Computed values

r2SCAN+rVV10 predicts that hexagonal Sr$_{2}$NBr (strontium nitride bromide) (P6$_{3}$/mmc, #194) has a VB1–VB2 splitting of 0.00 eV.

PBEsol with the coupling to phonons predicts that tetragonal Pt$_{7}$InGe$_{2}$ (platinum indium germanide) (I4/mmm, #139) has a linear specific heat coefficient of 11.68 mJ/(mol K²).

r2SCAN+U and HSE06 gives MnTiSnO6 (P42nm) an elastic modulus c$_{11}$ of 288 GPa, an elastic modulus c$_{12}$ of 198 GPa, an elastic modulus c$_{13}$ of 157 GPa, an elastic modulus c$_{33}$ of 461 GPa, an elastic modulus c$_{44}$ of 121 GPa and an elastic modulus c$_{66}$ of 223 GPa.

HSE06 predicts that Ba3OSeS (P21/m) has a calculated smallest direct gap of 2.65 eV and a calculated electronic band gap E$_{g}$ with SOC included of 2.59 eV.

r²SCAN predicts that tetragonal Sr-Pt-Au compound SrPt$_{2}$Au$_{4}$ (I4/mmm, #139) has a volume-normalised absorption cross-section of a small spherical particle in water over 400–700 nm of 19 μm²/μm³ and a volume-normalised absorption cross-section of a small spherical particle in water over 700–1350 nm of 5.0 μm²/μm³.

r2SCAN+rVV10 predicts that monoclinic Tm(OH)$_{2}$Br (P2$_{1}$/m, #11) (remark: 4f levels left out) has a distance to the convex hull of 0.0 meV/atom and a density of 6.48 g cm⁻³.

r2SCAN with HSE06 band edges gives B vacancy in Bi3(TeO6)(BO3) (P63) (in the growth that favours it most) a defect formation energy with E$_{F}$ halfway between the VBM and CBM of 1.73 eV.

r²SCAN gives Tl3MnO6 (R-3) an average Bader volume of Tl of 17.2 Å³, an average Bader volume of Mn of 7.3 Å³ and an average Bader volume of O of 12.9 Å³.